First-principles data

- Ca2MgMnSe4 (space group P2/m): r²SCAN rms displacement at 298 K (Ca, a) 0.100 Å, rms displacement at 298 K (Ca, b) 0.094 Å, rms displacement at 298 K (Ca, c) 0.095 Å, rms displacement at 298 K (Mg, a) 0.111 Å, rms displacement at 298 K (Mg, b) 0.111 Å, rms displacement at 298 K (Mg, c) 0.113 Å
- K3Cu3As2 (space group R-3m): r²SCAN rms displacement at 298 K (K, c) 0.170 Å, rms displacement at 298 K (K, perpendicular to c) 0.161 Å, rms displacement at 298 K (Cu, c) 0.136 Å, rms displacement at 298 K (Cu, perpendicular to c) 0.160 Å, rms displacement at 298 K (As, c) 0.121 Å, rms displacement at 298 K (As, perpendicular to c) 0.138 Å
- RuOF (space group P42/m): r²SCAN rms displacement at 298 K (Ru, c) 0.054 Å, rms displacement at 298 K (Ru, perpendicular to c) 0.059 Å, rms displacement at 298 K (O, c) 0.064 Å, rms displacement at 298 K (O, perpendicular to c) 0.078 Å, rms displacement at 298 K (F, c) 0.076 Å, rms displacement at 298 K (F, perpendicular to c) 0.100 Å
- orthorhombic Cd₂GeP₄ (space group No. 62): r²SCAN rms displacement at 298 K (P, a) 0.096 Å, rms displacement at 298 K (P, b) 0.092 Å, rms displacement at 298 K (P, c) 0.094 Å
- orthorhombic Sr₂FeO₃ (space group No. 71): r2SCAN+U rms displacement at 298 K (O, a) 0.106 Å, rms displacement at 298 K (O, b) 0.080 Å, rms displacement at 298 K (O, c) 0.077 Å
- trigonal CoRhAsO₆ (space group No. 163): r2SCAN+U rms displacement at 298 K (O, c) 0.072 Å, rms displacement at 298 K (O, perpendicular to c) 0.067 Å
- triclinic SmMn(SeO₃)₂Cl (space group No. 2): r2SCAN+U rms displacement at 298 K (O, a) 0.113 Å, rms displacement at 298 K (O, b) 0.111 Å, rms displacement at 298 K (O, c) 0.114 Å
- MgFeF4 (space group Cmmm): r2SCAN+U rms displacement at 298 K (Mg, a) 0.096 Å, rms displacement at 298 K (Mg, b) 0.078 Å, rms displacement at 298 K (Mg, c) 0.079 Å, rms displacement at 298 K (Fe, a) 0.085 Å, rms displacement at 298 K (Fe, b) 0.083 Å, rms displacement at 298 K (Fe, c) 0.075 Å